PBEsol+D3(BJ) predicts that Na2SrSe2 (space group P-3m1) (+2% biaxial strain in the (11-20) plane) has a conduction-band effective mass of 0.21 m0. r2SCAN gives MoMn3B4 (space group Pm) a C11 of 463 GPa, a C12 of 123 GPa, a C13 of 136 GPa, a C22 of 536 GPa, a C23 of 134 GPa and a C33 of 407 GPa. r2SCAN predicts that Ca2 Cu1 Sr1 (space group Cmcm, No. 63) has a magnitude of the Ca quadrupole coupling constant of 0.467 MHz, a maximum calcium nuclear quadrupole resonance (NQR) frequency of 0.095 MHz, a principal component of the electric field gradient at the copper site of 2.40 ×10²¹ V/m², a (Vxx − Vyy)/Vzz at the Cu site of 0.92, a magnitude of the Cu quadrupole coupling constant of 12.7 MHz and a maximum copper nuclear quadrupole resonance (NQR) frequency of 7.21 MHz. r2SCAN gives B1 Co1 (space group Pnma, No. 62) (temperature: 600 K) a cutoff frequency for 50% of the phonon heat transport of 150 cm⁻¹ and a cutoff frequency for 90% of the phonon heat transport of 264 cm⁻¹.